Calculated properties

## CSi7 (space group P-43m, #215)
GFN1-xTB (tight binding) results
cell volume (8 atoms): 151.1 Å³
volume per atom: 18.89 Å³

## C2H6Hg (space group P21/c, #14)
rVV10 results
volume of the unit cell (18 atoms): 192.9 Å³
volume per atom: 10.72 Å³

## ZnSiN2 (zinc silicon nitride) (space group P21/c, #14)
PBE results
cell volume V: 178.8 Å³
number of formula units Z: 4

## Br7InPb2Tl2 (space group Imm2, #44)
r²SCAN+rVV10 results
unit cell volume: 908.2 Å³
number of atoms in the cell: 24

## Bi3Sr4 (space group I-43d, #220)
r²SCAN+rVV10 results
cell volume (Z = 4): 1032 Å³

## L12 Al3Li
B3LYP results
volume of the unit cell (Z = 1): 66.56 Å³

## Zn5S2Te3 (space group I-4m2)
LAK results
cell volume: 517.8 Å³
number of atoms in the cell: 20
volume per atom: 25.89 Å³

## Fe2Ir5Si (space group Pbam)
r²SCAN results
remark: not the ground state
volume of the conventional unit cell: 217.2 Å³
number of atoms in the cell: 16